DFT results

According to r2SCAN meta-GGA, Mg2Pt3Zn (space group P-3m1) has an E_hull of 46 meV per atom, an energy of cohesion of 4.43 eV atom⁻¹, a density of states at the Fermi energy of 0.50 per eV per atom, a bare electronic specific heat coefficient γ of 7.02 mJ/(mol K²), a theoretical density of 12.97 g/cm^3 and an energy of formation including the spin-orbit interaction of -0.740 eV atom⁻¹.
At the r2SCAN meta-GGA level, Pd12Cu6In (space group No. 148) shows an E_hull of 31 meV per atom, an energy of cohesion of 4.10 eV atom⁻¹, a density of states at the Fermi energy of 0.63 per eV per atom, a bare electronic specific heat coefficient γ of 28.5 mJ/(mol K²) and a theoretical density of 10.93 g/cm^3.
At the r2SCAN, quasi-harmonic to first order, at constant pressure, with the electrons' part, if any level, CuBe2AlO4 (space group No. 164) shows a C_p(300 K) from r2SCAN of 123.2 J/(mol K).
At the r2SCAN meta-GGA level, Ca2AgRuO6 (space group No. 146) shows an isochoric heat capacity C_V at T = 50 K of 32 J/(mol K), an isochoric heat capacity C_V at T = 100 K of 87 J/(mol K), an isochoric heat capacity C_V at T = 200 K of 166 J/(mol K), an isochoric heat capacity C_V at T = 298 K of 202 J/(mol K), an isochoric heat capacity C_V at T = 600 K of 236 J/(mol K) and an isochoric heat capacity C_V at T = 1000 K of 244 J/(mol K).